A Sn substitutional on Sb (Sn_{Sb}) in Ti4AuSbN2 [P-6m2] (1 in 4) was studied in r²SCAN, where its DOS within ~0.4 eV of EF equals 0.670 states/eV per atom.